r2SCAN+U+rVV10 run on Ga2Si2O7 (C2/m), spin-restricted finished: volume per atom = 10.3 Å3/atom
r²SCAN run on PtRhSbO6 (P-31c) finished: volume per atom = 10.9 Å3/atom
r²SCAN run on L12 Pt3Al, +0.8% equibiaxial strain in (110) finished: calculated Eg = 0.00 eV
r2SCAN+U run on MgMnV5O12 (P1) finished: Curie point temperature = 115 K, T_MFA = 193 K, paramagnetic Curie–Weiss temperature = 81 K, energy span of the magnon dispersion = 147 meV, spin-wave stiffness = 76 meV Å², exchange stiffness constant = 1.3 pJ/m
r2SCAN+rVV10 run on anti-K2NiF4-type Ca4Sb2O finished: in-plane (ab) electron effective mass = 0.19 m_e, effective electron mass in the c direction = 1.1 m_e
r²SCAN run on Mg2Rh5GeB2 (P4/mbm) finished: elastic modulus c11 = 331 GPa, elastic modulus c12 = 152 GPa, elastic modulus c13 = 123 GPa, elastic modulus c33 = 415 GPa, elastic modulus c44 = 87.9 GPa, elastic modulus c66 = 99.9 GPa
r²SCAN run on CeCoGa (C2/m) finished: density of electronic states at εF = 0.64 per eV per atom
r2SCAN-L run on Y3C2 (R-3m) (remark: doubtful: it includes the strain energy of another functional's geometry) finished: ΔHf = -0.46 eV atom⁻¹
r2SCAN + spin-orbit coupling run on CoNi2Rh (I4/mmm) finished: spin-only saturation magnetization μ₀M_s = 1.16 T
r2SCAN+rVV10 with HSE06 band edges run on InGaAs2(100) [zincblende (110)] on cubic ZrO2(110) finished: valence band offset ΔEv (positive if lower in ZrO2) = 2.71 eV, conduction band offset ΔEc (positive if lower in ZrO2) = -1.72 eV
r²SCAN run on PbP6N12H4 (Fmm2) finished: calculated minimum direct energy gap = 4.38 eV, calculated E_gap with SO coupling = 3.52 eV
r²SCAN run on SrB5O7F3 (Cmc21), T/K = 600 finished: median group velocity vg of the heat carriers = 2.1 km s⁻¹
r²SCAN run on Ba2Pt3IrO12 (C2/m) finished: net magnetization = 0.07 μB per atom
HSE06 run on BaHOCl (P63mc) finished: me* = 0.43 m_e
r²SCAN run on BeTl2GeSb4 (I-4) finished: rigidity modulus = 26 GPa, Young's modulus = 66 GPa
HSE06 + spin-orbit coupling run on Ag4Bi3InS8 (R-3m), conduction electrons finished: largest ratio of power factor to scattering time at room temperature = 1.8 ×10¹⁰ W/(m K² s), largest ratio of power factor to scattering time at 600 K = 4.6 ×10¹⁰ W/(m K² s), largest ratio of power factor to scattering time at 900 K = 7.8 ×10¹⁰ W/(m K² s)
r2SCAN with HSE06 band edges run on ordered MgSe0.5S0.5 (R-3m), Mg self-interstitial, in the growth regime where the defect forms most readily (remark: further charges may be stable) finished: midgap formation energy = 1.78 eV
HSE06 run on Rb2Sb4O11 (C2/m) finished: calculated Eg = 3.94 eV
HSE06 run on amorphous zirconium-oxygen (33.3 at.% Zr and 66.7 at.% O), Cu in an interstitial position (remark: this method missed its lab check; a learned potential made the glass; only 2 of 6 sites gave a value) finished: σ of the vertical level E − EV over sites, q = 0 → -1 = 0.01 eV
HSE06 + spin-orbit coupling run on GeB3 (Imma), conduction electrons finished: thermopower at room temperature for a doping level of 1e+18 cm⁻³ = -539 μV K⁻¹, thermopower at room temperature for a doping level of 1e+19 cm⁻³ = -342 μV K⁻¹, thermopower at room temperature for a doping level of 1e+20 cm⁻³ = -156 μV K⁻¹, thermopower at room temperature for a doping level of 1e+21 cm⁻³ = -31 μV K⁻¹
r²SCAN run on Cu2WO4 (R-3) finished: theoretical density = 6.49 g/cc, E_compound − E_competing phases = 124 meV/atom, energy of cohesion = 5.29 eV atom⁻¹
HSE06 run on Sc2InAl2N5 (I4mm), Ti-for-Sc substitution (site 2 of 2), 1 out of 10 (remark: doubtful: the cells may differ in a second way, such as a distortion that only some of them made, so their differences needn't come from the stated change) finished: calculated widest DOS gap near the Fermi level EF = 1.146 eV, calculated highest occupied to lowest unoccupied eigenvalue gap = 0.000 eV
r²SCAN run on Mg3Nb6O11 (P-3m1) finished: Nb 4d orbital occupancy per atom = 3.3, centre of gravity of the occupied Nb 4d states with respect to the top of the valence band = -3.25 eV, O 2p orbital occupancy per atom = 5.1, centre of gravity of the occupied O 2p states with respect to the top of the valence band = -5.34 eV
r²SCAN run on TbMnGe (Pnma) finished: theoretical density = 7.90 g/cc, E_compound − E_competing phases = 0 meV/atom, N(EF) = 0.51 per eV per atom
r2SCAN+rVV10 run on BaSrMgCl6 (P-31c) finished: shortest Mg–Cl distance = 2.52 Å, shortest Sr–Cl distance = 2.87 Å, shortest Ba–Cl distance = 3.07 Å
r²SCAN run on L12 CrPd3 finished: Cr-3d N(EF) per eV per Cr atom = 1.58, Pd-4d N(EF) per eV per Pd atom = 1.15
r²SCAN run on Ca4MgB3N6 (Im-3m) finished: ΔHf = -1.25 eV atom⁻¹
r2SCAN with HSE06 band edges run on half-Heusler ZrCoBi, Co vacancy defect finished: (0/1+) defect level above the top of the valence band = 1.29 eV, (0/1+) defect level below the bottom of the conduction band = 0.03 eV
HSE06 run on In2AlGaS2TeSe (Pm) finished: calculated Eg = 1.75 eV
r2SCAN+rVV10 run on La5NiTe2 (Pbam) finished: volume per atom = 30.3 Å3/atom
r2SCAN + spin-orbit coupling run on Ca4SbPO (I4mm) finished: ΔSO = 0.32 eV, spin splitting ΔEVB = 0.00 meV, SOC-induced conduction-band spin splitting = 0.00 meV
r²SCAN run on Pb3Mg3(TeO6)(PO4)2 (P321) finished: elastic modulus c11 = 111 GPa, elastic modulus c12 = 56.3 GPa, elastic modulus c13 = 55.8 GPa, elastic modulus c33 = 143 GPa, elastic modulus c44 = 26.6 GPa, elastic modulus c14 = 8.3 GPa